First-principles data

Compound  Symmetry  Theory  Result
CsYMgSe3  Cmcm  r2SCAN+rVV10  hole mass (along a) 0.56 m_e; hole mass (along b) 3.2 m_e; hole mass (along c) 3.6 m_e
Ac₂MnFeO₆  Cmmm, orthorhombic  r2SCAN+U  hole mass (along b) 0.36 m_e; hole mass (along c) 0.93 m_e; hole mass (along a) 25 m_e
Li₂SrTiO₄  P3₁21, trigonal  r2SCAN meta-GGA  hole mass (in the ab plane) 8.3 m_e; hole mass (along c) 21 m_e
YCrWO₆  Pna2₁, orthorhombic  r2SCAN+U  hole mass (along c) 6.5 m_e; hole mass (along a) 10 m_e; hole mass (along b) 34 m_e